Computed values

With r2SCAN+U shifted to the HSE06 gap, we obtain for MgTaV2O6 (P1, no. 1) a refractive index in the long-wavelength limit of 2.45, an optical permittivity ε_opt of 5.98, an index of refraction at 589 nm of 1.74, a long-wavelength Δn of 0.440, a Δn at 589 nm of 1.471 and a threshold energy for direct absorption of 1 per micrometer of 1.57 eV.

With r2SCAN+rVV10, we obtain for ordered Hg0.5Cd0.5Se(11-3) (Cm, no. 8) (outermost layer HgCdSe2, subsurface HgCdSe2) an avg. surface energy γ_s of 0.38 J/m² and a mean direction-averaged surface stress (tensile positive) of 0.3 N/m.

Calculations on Ti4MoBi (C2/m, no. 12) with DFT-r2SCAN yield a Ti 3d orbital occupancy per atom of 2.9, an occupied Ti 3d band centre relative to E_F of -1.28 eV, a Mo 4d orbital occupancy per atom of 5.5, an occupied Mo 4d band centre relative to E_F of -1.81 eV, a Bi 6s orbital occupancy per atom of 1.6 and an occupied Bi 6s band centre relative to E_F of -12.07 eV.

Calculations on C14H4N2O8Zn2 (P42/mnm, no. 136) with DFT-HSE06 yield a calculated band gap of 4.0 eV.

Calculations on LaZnGe (P-6m2, no. 187) with DFT-r2SCAN yield a Re(ε) at 633 nm of 2.6 and an Im(ε) at 633 nm of 11.

With BEEF-vdW, we obtain for PbZn6S7 (R3m) (on the lattice of CdZn6S7) a hole conductivity effective mass (directional harmonic mean) of 0.858 m_0.

Calculations on La2Cu2In(110) (P4/mbm, no. 127) (outermost layer La, subsurface 2 In) with DFT-r2SCAN yield an E_vac − E_F of 3.1 eV.

With DFT-r2SCAN, we obtain for TiTaZn4 (F-43m) a Re(ε) at 633 nm of -0.62 and an Im(ε) at 633 nm of 19.

With DFT-r2SCAN, we obtain for BiTa3S6 (R-3c, no. 167) (temperature: 300) (remark: without scattering by electrons) a r2SCAN Boltzmann-transport lattice thermal conductivity κ_l along the best-conducting direction at 300 K of 10.90 W/m-K, a κ_L (avg., isotopically pure, 300 K, r2SCAN-BTE) of 8.20 W/m-K, an a-axis lattice thermal conductivity at 300 K (r2SCAN, phonon BTE) of 10.90 W/m-K, a lattice thermal conductivity along the b axis at 300 K (BTE, r2SCAN) of 10.90 W/m-K and a lattice thermal conductivity along the c axis at 300 K (BTE, r2SCAN) of 2.55 W/m-K.

With DFT-PBEsol, we obtain for the (100) surface of CaGa2SiN4 (I-42m) (4.9 Å film) a valence band maximum below the vacuum level of 4.9 eV.

With DFT-HSE06, we obtain for TaNbSi3C5 (P3m1, no. 156) (+2% uniaxial deformation along [1-100], cell otherwise fixed) a calculated band gap of 0.0 eV.

With DFT-r2SCAN, we obtain for Sc2ZrRh (Imm2) a partial DOS of Sc 3d states at E_F per eV and Sc atom of 0.67, a partial DOS of Zr 4d states at E_F per eV and Zr atom of 0.95 and a partial DOS of Rh 4d states at E_F per eV and Rh atom of 0.27.

Calculations on NiAlSn (F-43m, no. 216) with DFT (LDA) yield an average volume per atom of 16 Å³ per atom.

With PBEsol+DMFT, we obtain for Nb2Pt3Zn (P4/mmm) a largest long-lived d-shell local moment in the paramagnetic state of 0.107 μ_B, an instantaneous d-shell moment (maximum over sites) of 1.724 μ_B and a quasiparticle mass renormalisation of 1.071.

Calculations on popovite (Cu5O2(AsO4)2) with PBEsol+DMFT at 600 K yield a magnetic-ion character at the poorer band edge in DMFT, set to 0 if gapless or if a wide band determines the gap of 53 %.

With DFT-r2SCAN, we obtain for Zr4RhPt (I422, no. 97) a C11 of 186 GPa, a C12 of 158 GPa, a C13 of 93.0 GPa, a C33 of 206 GPa, a C44 of 17.4 GPa and a C66 of 16.3 GPa.